DFT results

Crystal & Space group & Functional & Unit cell volume (30 atoms) [Å³] \\
\hline
AcMg₄N₁₂NaZn₁₂ & P1 & r2SCANh & 362.7 \\